{"formula": "La3Mg3Pt2Cu", "sg": "P-62m", "xc": "DFT-r2SCAN", "E_above_hull [meV per atom]": 0.0, "E_coh [eV per atom]": 4.28, "density of states at the Fermi level [per eV per atom]": 0.67, "γ_band [mJ/(mol K²)]": 14.13, "density ρ [g/cm3]": 7.37, "spin-orbit-corrected formation energy per atom [eV per atom]": -0.694}
{"formula": "IrRhMg4La2", "sg": "Amm2, orthorhombic", "xc": "DFT-r2SCAN", "E_above_hull [meV per atom]": 5, "E_coh [eV per atom]": 3.90, "density of states at the Fermi level [per eV per atom]": 0.65, "γ_band [mJ/(mol K²)]": 12.24, "density ρ [g/cm3]": 6.06, "spin-orbit-corrected formation energy per atom [eV per atom]": -0.480}
{"formula": "ZnCuIrMg", "sg": "F-43m, cubic", "xc": "DFT-r2SCAN", "E_above_hull [meV per atom]": 69, "E_coh [eV per atom]": 3.77, "density of states at the Fermi level [per eV per atom]": 0.32, "γ_band [mJ/(mol K²)]": 3.04, "density ρ [g/cm3]": 10.36, "spin-orbit-corrected formation energy per atom [eV per atom]": -0.203}
{"formula": "Zr5ScC6", "sg": "C2/m, monoclinic", "xc": "DFT-r2SCAN", "E_above_hull [meV per atom]": 28, "E_coh [eV per atom]": 7.42, "density of states at the Fermi level [per eV per atom]": 0.24, "γ_band [mJ/(mol K²)]": 6.7, "density ρ [g/cm3]": 6.09}
{"formula": "Cu3BaS3", "sg": "R-3, rhombohedral", "xc": "DFT-r2SCAN", "E_above_hull [meV per atom]": 67, "E_coh [eV per atom]": 4.07, "density of states at the Fermi level [per eV per atom]": 0.60, "γ_band [mJ/(mol K²)]": 9.87, "density ρ [g/cm3]": 4.92}
{"formula": "RhRuCa2Ge2", "sg": "P-4m2, tetragonal", "xc": "DFT-r2SCAN", "E_above_hull [meV per atom]": 0.0, "E_coh [eV per atom]": 4.67, "density of states at the Fermi level [per eV per atom]": 0.50, "γ_band [mJ/(mol K²)]": 7.02, "density ρ [g/cm3]": 5.84}
{"formula": "Au2PdTi", "sg": "Pmmn, orthorhombic", "xc": "DFT-r2SCAN", "E_above_hull [meV per atom]": 0.0, "E_coh [eV per atom]": 4.39, "density of states at the Fermi level [per eV per atom]": 0.37, "γ_band [mJ/(mol K²)]": 3.44, "density ρ [g/cm3]": 14.1, "spin-orbit-corrected formation energy per atom [eV per atom]": -0.509}
{"formula": "Sr4MgIn3", "sg": "R-3m", "xc": "DFT-r2SCAN", "E_above_hull [meV per atom]": 29, "E_coh [eV per atom]": 2.44, "density of states at the Fermi level [per eV per atom]": 0.49, "γ_band [mJ/(mol K²)]": 9.28, "density ρ [g/cm3]": 4.39}
{"formula": "GaCu5Ge", "sg": "Cmcm, orthorhombic", "xc": "DFT-r2SCAN", "E_above_hull [meV per atom]": 82, "E_coh [eV per atom]": 3.72, "density of states at the Fermi level [per eV per atom]": 0.28, "γ_band [mJ/(mol K²)]": 4.62, "density ρ [g/cm3]": 8.33}
{"formula": "AuPt3Sr4", "sg": "Pmm2, orthorhombic", "xc": "DFT-r2SCAN", "E_above_hull [meV per atom]": 12, "E_coh [eV per atom]": 4.33, "density of states at the Fermi level [per eV per atom]": 0.28, "γ_band [mJ/(mol K²)]": 5.20, "density ρ [g/cm3]": 8.70, "spin-orbit-corrected formation energy per atom [eV per atom]": -0.827}
{"formula": "Sr2LiSi3", "sg": "Fddd, orthorhombic", "xc": "DFT-r2SCAN", "E_above_hull [meV per atom]": 0.0, "E_coh [eV per atom]": 3.71, "density of states at the Fermi level [per eV per atom]": 0.08, "γ_band [mJ/(mol K²)]": 1.14, "density ρ [g/cm3]": 3.07}
{"formula": "Sc6PTe3Se2", "sg": "C2/m, monoclinic", "xc": "DFT-r2SCAN", "E_above_hull [meV per atom]": 20, "E_coh [eV per atom]": 4.88, "density of states at the Fermi level [per eV per atom]": 0.52, "γ_band [mJ/(mol K²)]": 14.9, "density ρ [g/cm3]": 5.15, "spin-orbit-corrected formation energy per atom [eV per atom]": -1.587}
{"formula": "Au3Cr", "sg": "Pm-3m, cubic", "xc": "DFT-r2SCAN", "E_above_hull [meV per atom]": 31, "E_coh [eV per atom]": 3.50, "density of states at the Fermi level [per eV per atom]": 0.32, "γ_band [mJ/(mol K²)]": 3.00, "density ρ [g/cm3]": 15.61, "spin-orbit-corrected formation energy per atom [eV per atom]": -0.071}
{"formula": "Ag5ScCa4", "sg": "P4/mmm, tetragonal", "xc": "DFT-r2SCAN", "E_above_hull [meV per atom]": 33, "E_coh [eV per atom]": 2.94, "density of states at the Fermi level [per eV per atom]": 0.79, "γ_band [mJ/(mol K²)]": 18.7, "density ρ [g/cm3]": 5.18}
{"formula": "PdAu8Zn2", "sg": "C2/m", "xc": "DFT-r2SCAN", "E_above_hull [meV per atom]": 36, "E_coh [eV per atom]": 3.26, "density of states at the Fermi level [per eV per atom]": 0.30, "γ_band [mJ/(mol K²)]": 7.7, "density ρ [g/cm3]": 16.46, "spin-orbit-corrected formation energy per atom [eV per atom]": -0.137}
{"formula": "Zn8Ir", "sg": "I4/mmm, tetragonal", "xc": "DFT-r2SCAN", "E_above_hull [meV per atom]": 82, "E_coh [eV per atom]": 2.19, "density of states at the Fermi level [per eV per atom]": 0.25, "γ_band [mJ/(mol K²)]": 5.40, "density ρ [g/cm3]": 9.54, "spin-orbit-corrected formation energy per atom [eV per atom]": -0.086}